DFT results

When the (001) surface of MgAgSb (I-4c2) is calculated with r2SCAN, the surface IP is 4.41 eV. When the rhombohedral Cd4HgSe5 (11-20) surface (R3m) (8.6 Å slab) is calculated with HSEsol, the surface IP is 6.22 eV. In the lab, Si (diamond, Fd-3m) shows a surface ionisation energy of 5.3 eV (single crystal, (100) face, clean 2x1 reconstructed surface). We ran r2SCAN on the type-I clathrate Si (100) surface (Pm-3n) (6 Si termination above 2 Si, from the bulk band edges) and found that its surface IP is 5.61 eV. We ran HSE06 on the orthorhombic GaIrS (011) surface (Pmn21) (a half-occupied layer of Ga termination above S and Ir, from the bulk band edges) and found that its surface IP is 5.89 eV. When the triclinic BiTaO4 (001) surface (O termination above Bi, O, O, Ta and O, from the bulk band edges) is calculated with r2SCAN, the surface IP is 6.31 eV. When the monoclinic SrTi(PO4)2 (001) surface (C2/m) (a half-occupied layer of Sr termination above O, from the bulk band edges) is calculated with HSE06, the surface IP is 5.55 eV. We ran r2SCAN on the high-pressure UO3 (100) surface (13.0 Å slab) and found that its surface IP is 7.18 eV. When the monoclinic Sr3Ti2VO9 (110) surface (C2/m) (a half-occupied layer of O termination above SrTiO, from the bulk band edges) is calculated with r²SCAN+U, the surface IP is 5.48 eV.